Task: estimate the DFT-PBEsol result for CdMn4S5 [R-3m].
Answer: unit-cell volume (hexagonal axes, 30 atoms) 483.4 Å³ and volume per atom 16.11 Å³

Task: estimate the revTPSS result for Ge₂SSe₃Sn₂ [R3m] (remark: doubtful: it relaxed to a cell whose proportions differ from the given one's by over 8%).
Answer: unit-cell volume (hexagonal axes) 575.7 Å³ and number of atoms in the cell 24

Task: estimate the N12 result for Mo₃Nb₄W [P4/mmm].
Answer: unit cell volume (8 atoms) 131.9 Å³

Q: What does DFT (LDA) give for H₂SeSn₂ [C2/m]?
A: The unit-cell volume (20 atoms) is 382.8 Å³.

Task: estimate the r²SCAN+rVV10 result for K3CdTl12 [Fm-3].
Answer: unit cell volume 2032 Å³ and number of formula units Z 4

Q: What does PET-OMat-S (machine-learned potential) give for In₂MgS₃ [P3̄m1]?
A: The unit cell volume (Z = 1) is 127.8 Å³.

Task: estimate the hybrid DFT (HSE06) result for Ag₂Cu₂YZn₂ [Imm2].
Answer: cell volume 235.6 Å³ and number of formula units Z 2

Q: What does r²SCAN+U give for LiSrLaFeO6 [Cm]?
A: The unit cell volume is 226.6 Å³, the number of formula units Z is 2 and the volume per atom is 11.33 Å³.